{"formula": "Mg4Ag2Zn", "sg": "R-3m", "xc": "r²SCAN", "energy above hull [meV/atom]": 65, "cohesive energy [eV/atom]": 2.11, "states at Fermi level [per eV per atom]": 0.29, "unenhanced Sommerfeld coefficient [mJ/(mol K²)]": 4.76, "density [g/cm³]": 4.57}